Compound	Symmetry	Method	Remark	Result
theta-TaN	P-6m2	r2SCAN	-	volume of the unit cell (2 atoms) 21.63 Å³
tetragonal niobium nitride (Nb3N2)	I4/mmm	r2SCAN	-	conventional cell volume 122.6 Å³; number of formula units Z 2; volume per atom 12.26 Å³
monoclinic tantalum platinum sulfide (TaPtS4)	P2/m	LDA	-	cell volume V 110.3 Å³; number of formula units Z 1; volume per atom 18.39 Å³
hexagonal Fe-Co compound FeCo3	P-6m2	PBEsol	-	unit cell volume (4 atoms) 42.49 Å³
rock-salt SrSe	Fm-3m	PBEsol	-	volume of the conventional unit cell 237.2 Å³; number of formula units Z 4
monoclinic iridium nickel titanium silicide (Ir2Ni6TiSi3)	Pm	PBEsol	-	unit cell volume (Z = 1) 140.4 Å³
tetragonal calcium yttrium palladium phosphide (CaYPd5P2)	P4/mmm	r2SCAN	-	unit cell volume 150.1 Å³; number of atoms in the cell 9
tetragonal Sc-Hf-Pd compound ScHf2Pd2	P4/mbm	r2SCAN	-	volume of the unit cell 194.1 Å³; number of atoms in the cell 10
YAlO3	C2/m	PBE	-	unit cell volume (Z = 4) 241.2 Å³; volume per atom 12.06 Å³
RbCdVF6	Imma	PBE+U	-	unit cell volume 646.2 Å³; number of formula units Z 4
elpasolite Cs2AgBiCl6	-	PET-OMat-S+D3(BJ) (machine-learned potential)	-	cell volume (40 atoms) 1258 Å³; volume per atom 31.44 Å³
orthorhombic titanium niobium oxide (TiNbO4)	Cmmm	SevenNet-0 (machine-learned potential)	-	unit-cell volume 137.8 Å³; number of formula units Z 2
orthorhombic SnSiO4	Cmmm	LDA	-	cell volume V 117.0 Å³; number of atoms in the cell 12; volume per atom 9.749 Å³
rhombohedral HfZrCSe	R3m	vdW-DF-cx	-	cell volume V (hexagonal axes, 12 atoms) 190.0 Å³; volume per atom 15.83 Å³
triclinic Pb3CdSeSTe2	P1	r2SCAN	-	unit cell volume 711.8 Å³; number of formula units Z 3
Rb2Bi2Cl5F3	Amm2	r²SCAN+rVV10	-	conventional cell volume (Z = 2) 570.2 Å³; volume per atom 23.76 Å³
orthorhombic Ti-Ta-Ru compound TiTa2Ru	Immm	SOGGA	-	unit cell volume (Z = 2) 127.4 Å³
trigonal Ni-Pt compound NiPt	P3m1	PBE	-	cell volume 81.56 Å³; number of formula units Z 3
GaSbO4	P2/c	PBEsol	-	unit cell volume 127.8 Å³; number of atoms in the cell 12
cubic Y-Sc-Al compound Y3ScAl4	Im-3m	r2SCAN	-	volume of the conventional unit cell (Z = 2) 357.9 Å³
tetragonal Cr-Pd-Ag compound CrPdAg2	P4/mmm	SevenNet-l3i5 (machine-learned potential)	doubtful: it relaxed to a cell whose proportions differ from the given one's by over 8%	volume of the unit cell 67.74 Å³; number of atoms in the cell 4; volume per atom 16.93 Å³
hexagonal Pb2AcBr2F5	P63/mmc	r²SCAN+rVV10	-	volume of the unit cell (20 atoms) 432.4 Å³; volume per atom 21.62 Å³
monoclinic sodium calcium cobalt fluoride (Na2CaCoF6)	P21/c	r²SCAN+U	-	unit cell volume 258.2 Å³; number of atoms in the cell 20
Ti2NbIn	P4/mmm	MACE-MPA-0 (machine-learned potential)	-	conventional cell volume (Z = 1) 73.96 Å³; volume per atom 18.49 Å³
orthorhombic europium rhenium hydride (Eu2ReH7)	Fmm2	r2SCAN	-	cell volume V (40 atoms) 466.4 Å³
rhombohedral zirconium nitride (Zr3N2)	R-3c	r²SCAN+D3(BJ)	-	volume of the conventional unit cell (hexagonal axes) 428.9 Å³; number of formula units Z 6
MgNiP	P-6m2	PBEsol	-	volume of the unit cell (3 atoms) 43.74 Å³
monoclinic strontium silver fluoride (Sr2AgF7)	C2	r2SCAN	-	conventional cell volume (160 atoms) 2682 Å³
Cs2CrI2Cl2	Cmce	r²SCAN+U+rVV10	-	cell volume V 1033 Å³; number of atoms in the cell 28
monoclinic gallium aluminum chromium fluoride (GaAlCrF6)	C2	r²SCAN+U	-	unit cell volume (18 atoms) 269.6 Å³
monoclinic Li2MgCrRe2B6P12	Cm	r2SCAN	-	unit-cell volume (48 atoms) 648.0 Å³
monoclinic potassium yttrium hafnium sulfide (K3Y2HfS6)	C2/m	r2SCAN	-	cell volume 587.3 Å³; number of formula units Z 2; volume per atom 24.47 Å³